Simulation summary

| Compound | Symmetry | Case | Theory | Remark | Result | observed |
|---|---|---|---|---|---|---|
| BaAlBO3F2 | P-62c | Ba-site Eu | r2SCAN with HSE06 band edges | - | no. of unpaired e⁻ (charge +1) 6; no. of unpaired e⁻ (charge 0) 7 | - |
| AlZnMg3 | C2/m | - | PBEsol | - | formation enthalpy 0.02 eV/atom | - |
| Fe2Nb | Fd-3m | - | r2SCAN | metallic, and in good metals electrons carry most of the heat | ratio of bulk modulus to shear modulus 1.98; longitudinal wave velocity 6.00 km/s; speed of sound (transverse waves) 3.30 km/s; average speed of sound 3.67 km/s; Debye temperature TD 458 K; minimum phonon thermal conductivity 1.2 W/m-K | - |
| AlCuBrCl3 | P1 | - | r2SCAN+rVV10 | - | principal EFG component Vzz at the Cu site -0.59 ×10²¹ V/m²; electric field gradient asymmetry η at the copper nucleus 0.94; Cu quadrupolar coupling constant CQ (absolute value) 3.16 MHz; frequency of the uppermost Cu NQR line 1.79 MHz; principal EFG component Vzz at the Al site 0.27 ×10²¹ V/m²; electric field gradient asymmetry η at the aluminum nucleus 0.31 | - |
| I-42d CuInS2(110) on Pnma SrTa2O6(001) | - | - | r2SCAN+rVV10 | - | work of separation per unit area 0.57 J m-2; shortest interfacial contact distance 2.12 Å; potential step due to the interface dipole 0.47 eV | - |
| AgTlTe | Pnma | - | r2SCAN+rVV10 | - | density ρ 8.79 g/cc; energy above the convex hull of competing phases -11 meV per atom; E_coh per atom 2.92 eV/atom | - |
| Zr3TiO8 | I-42m | +0.8% biaxial strain in the (001) plane | revM06 | - | calculated band gap 7.32 eV | - |
| Ta5Al | C2/m | - | HSE06 | - | bulk modulus B0 189 GPa | - |
| Zr4BN2 | Cmcm | - | r2SCAN | - | avg. Bader vol. (Zr) 14.1 Å^3; avg. Bader vol. (B) 18.2 Å^3; avg. Bader vol. (N) 12.6 Å^3 | - |
| MgBa2S3 | Pnma | - | r2SCAN+rVV10 | - | average volume per atom 27.5 Å³/atom | - |
| ScO | P63/mmc | - | r2SCAN | - | modulus of rigidity (G) 131 GPa; Young's modulus 321 GPa; Poisson ratio (ν) 0.22; density ρ 4.58 g/cc; B 191 GPa; AU 0.11 | - |
| CrCu3 | Pm-3m | - | PBEsol+DMFT | - | largest local d moment surviving at long times in the paramagnet 4.195 μB; largest instantaneous d-electron local moment 4.296 μB | - |
| C12H11NO4 | P-1 | - | r2SCAN+rVV10 | - | E(VB) − E(VB−1) 0.02 eV | - |
| AlLiPo2 | I-42d | - | r2SCAN+rVV10 | - | Al 3p orbital occupancy per atom 1.8; VBM-referenced center of mass of the occupied Al 3p partial DOS -3.98 eV; Po 6p orbital occupancy per atom 4.6; VBM-referenced center of mass of the occupied Po 6p partial DOS -1.77 eV | - |
| MnMg2LaN4 | Pmn21 | - | r2SCAN | - | m(Mn) 1.57 μB | - |
| Pb3Mg3TeO14P2 | P321 | - | r2SCAN | - | ΔE_hull 0.0 meV per atom; E_coh per atom 4.91 eV/atom; density ρ 5.74 g/cc; DFT+SOC formation energy -2.147 eV/atom | density = 5.763 g/cm³ (trigonal, calculated from X-ray cell) |